Q: What does r2SCAN+rVV10 give for Mg4In3Bi4 in Immm, no. 71?
A: The per-atom electron population of the occupied In(5s) states is 1.7, the occupied In 5s band centre relative to EF is -4.77 eV, the per-atom electron population of the occupied In(5p) states is 1.8, the per-atom electron population of the occupied Bi(6s) states is 1.8, the occupied Bi 6s band centre relative to EF is -11.32 eV and the per-atom electron population of the occupied Bi(6p) states is 4.0.

Q: What does r²SCAN give for Sc4Mg3Ag2 in C2/m?
A: The magnetic moment is 0.00 Bohr magnetons per atom.

Q: What does r2SCAN+rVV10 give for cubic BN (110) on rutile-type RuO2 (100) (remark: this method missed its lab check)?
A: The bulk static εr of the film material along the surface normal is 6.94 and the bulk high-frequency dielectric constant of the film material along the film normal is 4.47.

Task: estimate the r²SCAN result for La3BS6 in Cmc21, no. 36 (600 K).
Answer: a-axis lattice thermal conductivity of a single 100 nm grain 0.94 W m-1 K-1, lattice thermal conductivity along the b axis within a single 100 nm grain 0.82 W m-1 K-1 and phonon thermal conductivity in the c direction inside one 100 nm grain 1.1 W m-1 K-1

Q: What does MACE-MPA-0 (machine-learned potential) give for K2ScO6Cl in Fm-3m, no. 225?
A: The lowest zone-centre optic mode frequency (negative when imaginary) is -340.4 cm-1.

Q: What does r²SCAN give for Ba3SrCa2W2O12 in P1, no. 1 (300 K)?
A: The lattice thermal conductivity κL is 1.1 W m-1 K-1, the lattice thermal conductivity without isotope scattering is 1.1 W m-1 K-1, the κph with boundary scattering for 100 nm grains is 1.0 W m-1 K-1, the phonon thermal diffusivity Dph is 0.48 mm²/s, the CV is 2.31 MJ/(m³ K) and the heat-capacity-weighted relative anharmonic linewidth (% of phonon frequency) is 6.1.

Q: What does r²SCAN give for Po3TeSe8 in C2, no. 5 (remark: doubtful: it includes the strain energy of another functional's geometry)?
A: The formation enthalpy is -0.04 eV/atom.

Task: estimate the HSE result for PdAuO2 in P63/mmc.
Answer: calculated Eg 0.00 eV

Task: estimate the r²SCAN result for TiTa2Rh3 in Cmmm, no. 65.
Answer: mean atoms-in-molecules (AIM) basin volume for Ti 9.3 Å3, mean atoms-in-molecules (AIM) basin volume for Ta 14.1 Å3 and mean atoms-in-molecules (AIM) basin volume for Rh 18.2 Å3

Q: What does r2SCAN+rVV10 with HSE06 band edges give for the L12-ordered CuAu3 (100)/tetragonal TeO2 (100) interface (remark: this method failed a lab check: a barrier's change between two metals on one substrate)?
A: The n-type SBH is 1.84 eV and the p-type SBH is 2.28 eV.

Task: estimate the r²SCAN result for FeNiRhCu in F-43m.
Answer: electronic density of states at the Fermi level N(EF) 0.33 per eV per atom

Q: What does r²SCAN give for Li4TeO5 in P-1, no. 2?
A: The band gap pressure coefficient is 44.3 meV/GPa, the calculated volumetric deformation potential of the energy gap is -3.59 eV, the calculated volume deformation potential of the minimum direct band gap is -4.46 eV and the bulk modulus −V(∂P/∂V) is 81.1 GPa.

Q: What does r²SCAN give for La3Y5S8 in R-3m?
A: The La 5d PDOS at EF (states/eV/La atom) is 0.79, the La 4f PDOS at EF (states/eV/La atom) is 0.22, the Y 4d PDOS at EF (states/eV/Y atom) is 0.69 and the S 3p PDOS at EF (states/eV/S atom) is 0.073.

Task: estimate the r²SCAN result for BaAgF6 in P-1, no. 2.
Answer: electric field gradient (EFG) Vzz at silver nuclei -17.9 ×10²¹ V/m², Ag quadrupolar asymmetry parameter ηQ 0.07, electric field gradient (EFG) Vzz at barium nuclei -7.33 ×10²¹ V/m², Ba quadrupolar asymmetry parameter ηQ 0.50, absolute value of the nuclear quadrupole coupling constant of barium 41.8 MHz and highest Ba NQR frequency 21.8 MHz

Q: What does r²SCAN give for V2BC in Cmcm?
A: The bulk modulus B is 282 GPa.

Q: What does r²SCAN give for Ca2NiSn2 in Pmmn, no. 59?
A: The electronic density of states N(EF) with SO coupling is 0.47 per eV per atom.

Q: What does r²SCAN give for Y3Ni19B10 in C2/m?
A: The per-atom electron population of the occupied Y(4d) states is 2.2, the occupied Y 4d band centre relative to EF is -3.47 eV, the per-atom electron population of the occupied Ni(3d) states is 8.8, the occupied Ni 3d band centre relative to EF is -2.44 eV, the per-atom electron population of the occupied B(2p) states is 2.8 and the occupied B 2p band centre relative to EF is -4.62 eV.

Task: estimate the HSE result for Y3O2NS in P63/mmc, no. 194.
Answer: calculated Eg 3.27 eV

Task: estimate the r²SCAN result for TlSnF7 in P21/c, no. 14.
Answer: mean atoms-in-molecules (AIM) basin volume for Tl 13.6 Å3, mean atoms-in-molecules (AIM) basin volume for Sn 9.2 Å3 and mean atoms-in-molecules (AIM) basin volume for F 14.3 Å3

Q: What does r²SCAN give for the (11-20) surface of Ce2In in P63/mmc (5.4 Å film)?
A: The DOS within ~0.2 eV of EF is 1.536 states/eV per atom and the largest on-site spin moment is 0.781 μB.

Q: What does r2SCAN+rVV10 give for the monolayer TiS3/VS2 interface?
A: The unrelaxed interfacial cleavage energy is 0.309 J m⁻², the interfacial spacing is 3.291 Å, the WF of the contact is 5.667 eV and the sheet-induced vacuum level shift is -0.139 eV.

Q: What does r²SCAN give for CoSi on AlN (10-10)?
A: The interfacial energy is 2.75 J m⁻².

Q: What does r2SCAN shifted to the HSE06 gap give for double perovskite Sr2MgUO6?
A: The refractive index at 13° from [001] at a wavelength of 589 nm is 1.98, the refractive index nb at 589 nm is 1.98 and the index of refraction at 22° to the a-axis for a wavelength of 589 nm is 1.99.

Task: estimate the GGA-PBEsol result for CaMgZnGe2 in F222.
Answer: atomic volume 20.2 A^3/atom